DFT results

## Ir<sub>2</sub>Mg<sub>2</sub>PdY<sub>3</sub>Zn [Amm2, No. 38], (011) surface plane, terminated by a half-occupied layer of Mg, with YMgPd beneath
r2SCAN meta-GGA results
work function Φ: 3.35 eV

## yttrium molybdenum oxide (Y<sub>2</sub>Mo<sub>2</sub>O<sub>7</sub>) [Fd-3m, No. 227], H on the O site (next to 4 Y), on 1 of 28 sublattice sites
HSE06 hybrid DFT results
net μ<sub>spin</sub> per cell: 17 μB
largest local spin magnetic moment μ<sub>spin</sub>: 1.431 μB

## AgO<sub>9</sub>P<sub>3</sub> [C222<sub>1</sub>, No. 20], evaluated at temperature T = 300 K
r2SCAN meta-GGA results
cubic force at classical thermal amplitudes (% of harmonic): 15
percentage of κ<sub>lat</sub> carried by phonon coherences: 26

## La<sub>2</sub>PSb [P4/mmm, No. 123]
r2SCAN+rVV10 results
reflectance dip wavelength: 550 nm
reflectivity at the dip: 32 %